DFT results

Formula & Symmetry & Method & Remark & Result & measured \\
\hline
Zr4CuAg & P4/mmm & DFT (r2SCAN) & - & energy above hull 0.0 meV/atom; cohesive energy 5.03 eV/atom; states at Fermi level 0.55 per eV per atom; unenhanced Sommerfeld coefficient 7.80 mJ/(mol K²); density 7.31 g/cm³ & - \\
LaY$_{2}$Mg$_{3}$Ir$_{3}$ & Amm2 & DFT (r2SCAN) & - & energy above hull 14 meV/atom; cohesive energy 4.98 eV/atom; states at Fermi level 0.51 per eV per atom; unenhanced Sommerfeld coefficient 10.89 mJ/(mol K²); density 8.45 g/cm³; formation energy with spin-orbit coupling -0.655 eV/atom & - \\
HfZr$_{2}$Pt & P4/mmm & DFT (r2SCAN) & - & energy above hull 82 meV/atom; cohesive energy 6.41 eV/atom; states at Fermi level 0.88 per eV per atom; unenhanced Sommerfeld coefficient 8.36 mJ/(mol K²); density 11.31 g/cm³; formation energy with spin-orbit coupling -0.545 eV/atom & - \\
FeNi$_{2}$Ir & P4/mmm & DFT (r2SCAN) & - & energy above hull 9 meV/atom; cohesive energy 5.39 eV/atom; states at Fermi level 0.53 per eV per atom; unenhanced Sommerfeld coefficient 5.04 mJ/(mol K²); density 12.65 g/cm³; formation energy with spin-orbit coupling -0.115 eV/atom & - \\
TiTa2Fe8Al & P3m1 & DFT (r2SCAN) & - & energy above hull 38 meV/atom; cohesive energy 5.26 eV/atom; states at Fermi level 0.64 per eV per atom; unenhanced Sommerfeld coefficient 18.1 mJ/(mol K²); density 9.32 g/cm³; formation energy with spin-orbit coupling -0.138 eV/atom & - \\
AgPSe$_{3}$ & P2$_{1}$/c & r2SCAN+rVV10 & - & energy above hull 53 meV/atom; cohesive energy 3.03 eV/atom; states at Fermi level 0.19 per eV per atom; unenhanced Sommerfeld coefficient 2.25 mJ/(mol K²); density 5.32 g/cm³ & - \\
Li3Cr2ZrS6 & C2/m & DFT (r2SCAN) & - & energy above hull 41 meV/atom; cohesive energy 4.34 eV/atom; states at Fermi level 0.42 per eV per atom; unenhanced Sommerfeld coefficient 12.0 mJ/(mol K²); density 3.35 g/cm³ & - \\
Zr$_{2}$Al$_{4}$C$_{5}$ & R$\bar{3}$m & DFT (r2SCAN) & - & energy above hull 29 meV/atom; cohesive energy 6.31 eV/atom; states at Fermi level 0.17 per eV per atom; unenhanced Sommerfeld coefficient 4.5 mJ/(mol K²); density 4.40 g/cm³ & - \\
MnRh5Pt2 & I4/mmm & DFT (r2SCAN) & - & energy above hull 91 meV/atom; cohesive energy 5.36 eV/atom; states at Fermi level 1.21 per eV per atom; unenhanced Sommerfeld coefficient 22.80 mJ/(mol K²); density 14.14 g/cm³; formation energy with spin-orbit coupling -0.136 eV/atom & - \\
MnPt$_{7}$Ge$_{2}$ & I4/mmm & DFT (r2SCAN) & - & energy above hull 3 meV/atom; cohesive energy 5.53 eV/atom; states at Fermi level 0.41 per eV per atom; unenhanced Sommerfeld coefficient 9.7 mJ/(mol K²); density 16.29 g/cm³; formation energy with spin-orbit coupling -0.420 eV/atom & - \\
LaTbOs$_{2}$P$_{2}$O$_{2}$ & P4mm & DFT (r2SCAN) & 4f levels left out & energy above hull 4 meV/atom; states at Fermi level 0.19 per eV per atom; unenhanced Sommerfeld coefficient 3.52 mJ/(mol K²); density 9.65 g/cm³; formation energy with spin-orbit coupling -2.077 eV/atom & - \\
SrLa$_{2}$GaN & P4/mmm & r2SCAN+rVV10 & - & energy above hull 54 meV/atom; cohesive energy 4.51 eV/atom; states at Fermi level 0.53 per eV per atom; unenhanced Sommerfeld coefficient 6.20 mJ/(mol K²); density 5.69 g/cm³ & - \\
Hf$_{3}$Pt$_{12}$In & P4/mmm & DFT (r2SCAN) & - & energy above hull 0.0 meV/atom; cohesive energy 6.60 eV/atom; states at Fermi level 0.29 per eV per atom; unenhanced Sommerfeld coefficient 11.0 mJ/(mol K²); density 19.28 g/cm³; formation energy with spin-orbit coupling -0.967 eV/atom & - \\
Mg$_{2}$Ge & Pnma & DFT (r2SCAN) & - & energy above hull 93 meV/atom; cohesive energy 2.69 eV/atom; states at Fermi level 0.11 per eV per atom; unenhanced Sommerfeld coefficient 0.81 mJ/(mol K²); density 3.37 g/cm³ & Mg2Ge (Fm-3m): density 3.09 g/cm³ (298 K) \\
CdMnCrS4 & Imma & DFT (r2SCAN) & - & energy above hull 30 meV/atom; cohesive energy 3.72 eV/atom; states at Fermi level 0.26 per eV per atom; unenhanced Sommerfeld coefficient 4.34 mJ/(mol K²); density 4.17 g/cm³ & - \\
Ba2Pd6AgGe & C2/m & DFT (r2SCAN) & - & energy above hull 54 meV/atom; cohesive energy 4.05 eV/atom; states at Fermi level 0.34 per eV per atom; unenhanced Sommerfeld coefficient 8.0 mJ/(mol K²); density 8.17 g/cm³ & - \\
PdTiTe$_{2}$ & P2$_{1}$/c & r2SCAN+rVV10 & - & energy above hull 32 meV/atom; cohesive energy 4.27 eV/atom; states at Fermi level 0.10 per eV per atom; unenhanced Sommerfeld coefficient 0.96 mJ/(mol K²); density 6.84 g/cm³; formation energy with spin-orbit coupling -0.671 eV/atom & - \\
RaPa$_{2}$S$_{5}$ & I4/mcm & r2SCAN+rVV10 & - & energy above hull 0.0 meV/atom; cohesive energy 5.94 eV/atom; states at Fermi level 0.21 per eV per atom; unenhanced Sommerfeld coefficient 3.92 mJ/(mol K²); density 7.10 g/cm³; formation energy with spin-orbit coupling -2.104 eV/atom & - \\
FeCo$_{3}$Ni$_{8}$ & P$\bar{3}$1m & DFT (r2SCAN) & - & energy above hull 36 meV/atom; cohesive energy 4.69 eV/atom; states at Fermi level 0.85 per eV per atom; unenhanced Sommerfeld coefficient 24.0 mJ/(mol K²); density 9.12 g/cm³ & - \\
WNi9Al2 & P4/mmm & DFT (r2SCAN) & - & energy above hull 0.0 meV/atom; cohesive energy 5.07 eV/atom; states at Fermi level 0.24 per eV per atom; unenhanced Sommerfeld coefficient 6.7 mJ/(mol K²); density 9.50 g/cm³; formation energy with spin-orbit coupling -0.312 eV/atom & - \\
La$_{2}$RhIr$_{3}$Si$_{4}$ & P$\bar{4}$m2 & DFT (r2SCAN) & - & energy above hull 21 meV/atom; cohesive energy 6.44 eV/atom; states at Fermi level 0.54 per eV per atom; unenhanced Sommerfeld coefficient 12.8 mJ/(mol K²); density 10.09 g/cm³; formation energy with spin-orbit coupling -1.105 eV/atom & - \\
ordered Y$_{3}$AsTe$_{0.5}$S$_{1.5}$ & C2/m & DFT (r2SCAN) & - & energy above hull 40 meV/atom; cohesive energy 5.46 eV/atom; states at Fermi level 0.32 per eV per atom; unenhanced Sommerfeld coefficient 4.50 mJ/(mol K²); density 5.31 g/cm³; formation energy with spin-orbit coupling -1.996 eV/atom & - \\
CaAgZn2 & Cmcm & DFT (r2SCAN) & - & energy above hull 30 meV/atom; cohesive energy 2.22 eV/atom; states at Fermi level 0.51 per eV per atom; unenhanced Sommerfeld coefficient 4.80 mJ/(mol K²); density 5.87 g/cm³ & - \\
La$_{2}$TiPt$_{4}$Ge$_{3}$ & P$\bar{4}$m2 & DFT (r2SCAN) & - & energy above hull 58 meV/atom; cohesive energy 5.73 eV/atom; states at Fermi level 0.64 per eV per atom; unenhanced Sommerfeld coefficient 15.0 mJ/(mol K²); density 11.23 g/cm³; formation energy with spin-orbit coupling -1.032 eV/atom & - \\